According to PET-OMAD-S (machine-learned potential), TaW2Nb (F-43m, cubic) has a frequency of the lowest Γ-point optical mode (negative values denote imaginary frequencies) of 145.5 1/cm, an average linear thermal expansion coefficient at 300 K of 5.859 ppm/K, a Grüneisen parameter at 300 K of 1.659, a constant-pressure heat capacity at 300 K of 95.96 J/(mol K) and a S_298.15 of 138.60 J/(mol K).